First-principles data

Mg2AsI6Br (P-1) / r2SCAN with independent particles and HSE06's gap, at 589 nm / birefringence at 589 nm, if that lies below the direct gap 0.160 / refractive index at 589 nm, if that lies below the direct gap 2.02